{"compound": "atokite (SnPd3)", "method": "LDA", "volume of the unit cell (Z = 1) [Å³]": 61.10, "volume per atom [Å³]": 15.28}
{"compound": "LuCrO3", "space_group": "R-3c", "method": "SevenNet-0 (machine-learned potential)", "conventional cell volume (hexagonal axes, 30 atoms) [Å³]": 330.8}
{"compound": "AlBAs2", "space_group": "I2_12_12_1, #24", "method": "r²SCAN", "volume of the conventional unit cell [Å³]": 575.2, "number of formula units Z": 8}
{"compound": "InGaO3", "space_group": "Cm", "method": "LDA", "cell volume V [Å³]": 232.6, "number of atoms in the cell": 20, "volume per atom [Å³]": 11.63}
{"compound": "AsCl5", "space_group": "P-43m", "method": "r²SCAN", "volume of the conventional unit cell (6 atoms) [Å³]": 193.5}
{"compound": "Ir7Sn", "space_group": "Fm-3m", "method": "rVV10", "unit-cell volume [Å³]": 501.1, "number of atoms in the cell": 32}
{"compound": "inverse Heusler NiFe2Si", "method": "HSE", "conventional cell volume [Å³]": 181.6, "number of atoms in the cell": 16}
{"compound": "VNaTe3", "space_group": "C222_1, #20", "method": "TM", "volume of the unit cell (20 atoms) [Å³]": 565.3}